Calculated properties

## P42/mnm MnF2(100) on R-3m Sr2NI(10-11)
r²SCAN+rVV10 results
ideal work of separation: 0.581 J m-2
d_min (film–substrate): 2.47 Å
interface dipole barrier: -0.158 eV

## RuAl(110) on CaF2(110) (fluorite structure)
r²SCAN+rVV10 results
remark: this method failed a lab check: a work of adhesion's change between two substrates
ideal work of separation: 0.60 J m-2
min(W_sep, 2γ_metal): 0.60 J m-2
Young–Dupré contact angle: 141 degrees

## O₆₃.₆₄La₁₈.₁₈Si₁₈.₁₈ glass, Cᵢ defect, site-averaged
DFT (r2SCAN) results
remark: the same calculation in HSE06 failed its lab check; a learned potential made the glass
(3+/4+) level relative to the valence band maximum: 2.52 eV
(2+/3+) level relative to the valence band maximum: 0.52 eV
(1+/2+) level relative to the valence band maximum: 2.82 eV
(0/1+) level relative to the valence band maximum: 2.64 eV
(1-/0) level relative to the valence band maximum: 2.69 eV
(2-/1-) level relative to the valence band maximum: 3.10 eV

## TaW4Mo4 (I4/mmm)
DFT (PBEsol) results
C33: 516.5 GPa
C44: 126.0 GPa
VRH Poisson's ratio: 0.293
longitudinal wave velocity of the polycrystalline aggregate: 5.610 km/s
polycrystalline transverse sound velocity: 3.034 km/s
θD from elastic constants: 402.6 K

## LaCeNi₂Ge₄ (#38)
DFT (r2SCAN) results
magnetic moment: 0.00 μB per atom

## Nb₂Ni (#69), Fmm2 configuration
optPBE-vdW results
atomic volume: 15.7 Å³ per atom

## KSrMnCl₆ (#15)
hybrid DFT (HSE06) results
magnitude of the largest Mn magnetic moment within atomic spheres: 3.76 μB

## Ti₃MoC₂N₂ (#5)
DFT (r2SCAN) results
atomic volume: 9.9 Å³ per atom